Calculated properties

formula & space group & functional & average Ti Bader charge [e] & average Ru Bader charge [e] & average As Bader charge [e] \\
\hline
RuTiAs & Pnma, #62 & r2SCAN & 1.43 & -0.63 & -0.79 \\